## AsCuIn2Te2 (I-4m2, #119), temperature: 300, mass of: Cu, mass: 107.9
Boltzmann equation in r2SCAN+rVV10, with Cu's mass set to 107.9 results
average lattice thermal conductivity at 300 K (BTE, r2SCAN) with the atomic mass of one element changed: 7.27 W m⁻¹ K⁻¹
phonon thermal conductivity κph in the highest-κ direction at 300 K, from the Boltzmann equation with r2SCAN and a modified mass for one element: 7.96 W m⁻¹ K⁻¹
lowest directional κL at 300 K (r2SCAN, phonon BTE, mass of one element altered): 5.89 W m⁻¹ K⁻¹
κL,max/κL,min at 300 K (r²SCAN, BTE, mass of one element modified): 1.35
isotopically pure average lattice thermal conductivity at 300 K (r2SCAN, BTE, one element's mass changed): 7.31 W m⁻¹ K⁻¹
mean fractional linewidth ⟨Γ/ω⟩ at T = 300 K from the phonon BTE (r2SCAN, one element assigned a different mass): 1.80 %

## GeInSe3 (P-31m, #162), temperature: 300, mass of: In, mass: 209.0
Boltzmann equation in r2SCAN+rVV10, with In's mass set to 209 results
average lattice thermal conductivity at 300 K (BTE, r2SCAN) with the atomic mass of one element changed: 2.54 W m⁻¹ K⁻¹
phonon thermal conductivity κph in the highest-κ direction at 300 K, from the Boltzmann equation with r2SCAN and a modified mass for one element: 3.20 W m⁻¹ K⁻¹
lowest directional κL at 300 K (r2SCAN, phonon BTE, mass of one element altered): 1.22 W m⁻¹ K⁻¹
κL,max/κL,min at 300 K (r²SCAN, BTE, mass of one element modified): 2.62
isotopically pure average lattice thermal conductivity at 300 K (r2SCAN, BTE, one element's mass changed): 2.56 W m⁻¹ K⁻¹
mean fractional linewidth ⟨Γ/ω⟩ at T = 300 K from the phonon BTE (r2SCAN, one element assigned a different mass): 2.08 %